{"compound": "NiSn2Sr", "space_group": "R-3m, No. 166", "method": "r²SCAN", "per-atom electron population of the occupied Ni(3d) states": 9.0, "occupied Ni 3d band center relative to the Fermi level [eV]": -1.61, "per-atom electron population of the occupied Sn(5s) states": 1.5, "occupied Sn 5s band center relative to the Fermi level [eV]": -7.40, "per-atom electron population of the occupied Sn(5p) states": 3.1, "occupied Sn 5p band center relative to the Fermi level [eV]": -2.71}
{"compound": "crystalline HfScN2/ZrO2 interface, with 4.5 O/nm² at the interface", "method": "r²SCAN", "remark": "a learned potential made the glass; this method failed its lab check", "Φm,eff [eV]": 4.114}
{"compound": "As4BeSi2Zn", "space_group": "I-4, No. 82", "system": "antisite Si on the Be sublattice, defect formation energy minimized over growth conditions", "method": "r2SCAN with HSE06 band edges", "remark": "further charges may be stable", "defect formation enthalpy with the Fermi energy at midgap [eV]": 1.46}
{"compound": "CsCl-type MgTb", "method": "r²SCAN", "color coordinate L*": 80, "CIELAB a*": 2, "b* coordinate in CIELAB colour space": -1, "chroma in the CIE L*a*b* colour space": 3}
{"compound": "Ti6IrSb", "space_group": "Pm-3", "method": "PET-OMat-S (machine-learned potential)", "arithmetic mean of the Voigt and Reuss shear moduli [GPa]": 48.50, "E_Hill [GPa]": 130.2, "maximum phonon frequency at Γ (simulation cell) [cm-1]": 321.8, "mixing enthalpy with respect to Pm-3n Ti3Ir and Pm-3n Ti3Sb [meV per atom]": 10.30, "polycrystalline Poisson's ratio ν (Hill average)": 0.343, "polycrystalline P-wave velocity [km/s]": 5.209}
{"compound": "Ga3InP2Sb2", "space_group": "Cmm2, No. 35", "system": "uniaxially strained by -3% along [100]", "method": "GGA-PBEsol", "V/N [Å³ per atom]": 25.1}
{"compound": "rhombohedral indium monoselenide", "method": "HSE06+SOC", "undoped a-axis Seebeck coefficient at 600 K [μV K⁻¹]": -828, "undoped a-axis Seebeck coefficient at 900 K [μV K⁻¹]": -559, "c-axis Seebeck coefficient αc (undoped, T = 900 K) [μV K⁻¹]": -16}
{"compound": "SiBrCl", "space_group": "Cc", "method": "r2SCAN+rVV10 shifted to the HSE06 gap", "calculated absorption onset energy minus bandgap [eV]": 0.00, "photon energy at which the direct absorption coefficient reaches 10 μm⁻¹ [eV]": 2.87, "direct optical absorption coefficient α at λ = 589 nm [per μm]": 0.00, "ideal PCE at 0.5 μm absorber thickness (direct transitions only) [%]": 8.4}
{"compound": "CoNiSc2", "space_group": "P4/mmm, No. 123", "method": "r²SCAN", "⟨ε2^inter⟩ (800–2500 nm)": 15}
{"compound": "ZrAs2 (zirconium diarsenide)", "space_group": "P4/nmm, No. 129", "system": "(001) slab", "method": "r²SCAN", "r²SCAN adsorption energy of CO [eV]": -0.62}
{"compound": "CdLa3Sn2Zn", "space_group": "Imm2, No. 44", "method": "AM05", "ΔEf [eV atom⁻¹]": -0.56}
{"compound": "orthorhombic molybdic oxide", "system": "F-on-O substitution, Wyckoff 4c, x = 0.09, y = 0.25, z = 0.52, at equilibrium with the competing phases the host would decompose into", "method": "r2SCAN+rVV10 with HSE06 band edges", "remark": "further charges may be stable", "energy of formation for net charge +1 with the electron chemical potential at the VBM [eV]": -1.99}
{"compound": "Ba2GaGeN", "space_group": "P21/m", "system": "Ga vacancy", "method": "r2SCAN+rVV10 with HSE06 band edges", "remark": "further charges may be stable", "(+3/+2) CTL above the VBM [eV]": 0.11, "(+3/+2) CTL below the CBM [eV]": 0.27, "(+2/+1) CTL above the VBM [eV]": 0.30, "(+2/+1) CTL below the CBM [eV]": 0.08}
{"compound": "FMoO", "space_group": "P3m1, No. 156", "method": "r2SCAN+U+rVV10", "E_above_hull [meV per atom]": 191, "theoretical density [g cm⁻³]": 5.71}
{"compound": "Br4F2K2Nb", "space_group": "C2/m, No. 12", "method": "r2SCAN+rVV10 shifted to the HSE06 gap", "RI at 589 nm (vibration direction 8° from a)": 1.71, "refractive index along the b axis at 589 nm": 1.89, "refractive index (589 nm, nearly ⊥ ab plane)": 1.90}
{"compound": "Y4GaAsSe2", "space_group": "P2/m", "method": "r²SCAN", "reflectance at a wavelength of 450 nm [%]": 31, "reflectance at a wavelength of 550 nm [%]": 31, "reflectance at a wavelength of 633 nm [%]": 34, "reflectance at a wavelength of 650 nm [%]": 34}